{"compound": "triclinic NiBi3O6", "space_group": "P-1", "method": "r²SCAN+U+rVV10", "unit cell volume [Å³]": 576.0, "number of atoms in the cell": 40}